Calculated properties

When monoclinic Ag16CCd8S32Si7(100) [Cm, No. 8] is calculated with r2SCAN meta-GGA, the surface energy per unit area is 0.2 J m⁻².

We ran PET-OMat-S (machine-learned potential) on tetragonal As2Mn3O2Sr2(100) [I4/mmm, No. 139] (7.8 Å thick layer) and found that its surface energy per unit area is 0.3 J m⁻².

When trigonal Cr2S7Ta2(10-11) [P3, No. 143] is calculated with r2SCAN meta-GGA, the surface energy per unit area is 0.6 J m⁻².

When cubic As26ILa27(110) [Pm-3m, No. 221] is calculated with r²SCAN+rVV10, the surface energy per unit area is 0.8 J m⁻².

When tetragonal AgCu2SbTe4(211) [I-4, No. 82] is calculated with r²SCAN+rVV10, the surface energy per unit area is 0.4 J m⁻².

When hexagonal CSiTh2(10-11) [P6_3/mmc, No. 194] is calculated with r2SCAN meta-GGA (remark: perhaps lowered by a distortion), the surface energy per unit area is 0.5 J m⁻².

When cubic AgBaBiSr(110) [F-43m, No. 216] (8.6 Å thick layer) is calculated with r²SCAN+SOC (remark: doubtful: it includes the strain energy of another functional's geometry), the surface energy per unit area is 0.5 J m⁻².

We ran r2SCAN meta-GGA on orthorhombic Al4AuSr(112) [Cmcm, No. 63] and found that its surface energy per unit area is 0.9 J m⁻².

When monoclinic AuInTe2(100) [P2_1, No. 4] (20.5 Å thick layer) is calculated with optB88-vdW (remark: doubtful: it includes the strain energy of another functional's geometry), the surface energy per unit area is 0.2 J m⁻².

We ran r2SCAN meta-GGA on the (102) surface of MnNi4Be3 [P4/mmm] and found that its surface energy per unit area is 2.6 J m⁻².

When the (101) surface of Sr2Sn [Pnma] (ending in Sr over Sn) is calculated with r2SCAN meta-GGA, the surface energy per unit area is 0.8 J m⁻².

We ran r²SCAN+rVV10 on monoclinic Sn5Te6(10-1) [C2/m, No. 12] and found that its surface energy per unit area is 0.3 J m⁻².

When the (110) surface of IrRhZnAl [F-43m] (8.4 Å film) is calculated with PET-OMAD-S (machine-learned potential), the surface energy per unit area is 2.1 J m⁻².

When orthorhombic As2Ba2Ca(211) [Ibam, No. 72] is calculated with r²SCAN+rVV10, the surface energy per unit area is 0.7 J m⁻².

When monoclinic Ni7Pd3(100) [C2/m, No. 12] (19.1 Å thick layer) is calculated with HSE06 hybrid DFT (remark: doubtful: it includes the strain energy of another functional's geometry), the surface energy per unit area is 1.2 J m⁻².

When the (001) surface of Mg3Ni3MnO8 [C2/m] is calculated with r²SCAN+U, the surface energy per unit area is 1.2 J m⁻².

When tetragonal ordered Hg0.75Zn0.25Te(110) [I-42m, No. 121] is calculated with r²SCAN+rVV10, the surface energy per unit area is 0.3 J m⁻².

When orthorhombic CuKNd2S4(130) [Cmcm, No. 63] (terminated by a half-occupied layer of Cu, with K beneath) is calculated with r2SCAN meta-GGA, the surface energy per unit area is 0.5 J m⁻².

When triclinic Li3Nb2O6W(10-1) [P-1, No. 2] is calculated with r2SCAN meta-GGA (remark: may be polar), the surface energy per unit area is 1.8 J m⁻².

We ran r2SCAN meta-GGA on orthorhombic Ba2F6Zn(001) [Cmce, No. 64] (terminated by a half-occupied layer of F, with F beneath) and found that its surface energy per unit area is 0.6 J m⁻².

We ran r2SCAN meta-GGA on orthorhombic CsCuHfS3(100) [Pnma, No. 62] and found that its surface energy per unit area is 0.3 J m⁻².

We ran r²SCAN+rVV10 on the (001) surface of TlAgTe [Pnma] (ending in Tl over Te) and found that its surface energy per unit area is 0.5 J m⁻².

We ran r2SCAN meta-GGA on tetragonal NiPt4(100) [I4/m, No. 87] and found that its surface energy per unit area is 2.0 J m⁻².

When the (11-22) surface of YTiSbO6 [P312] is calculated with r2SCAN meta-GGA, the surface energy per unit area is 1.2 J m⁻².